- Mn5Si (Cmmm, orthorhombic): DFT (r2SCAN) ΔHf -0.14 eV/atom
- NiV(PO4)2 (P21/m), at 300 K: r²SCAN+U a-axis lattice thermal conductivity 12 W/(m·K), phonon thermal conductivity along b 9.2 W/(m·K), LTC along the c-axis 9.7 W/(m·K)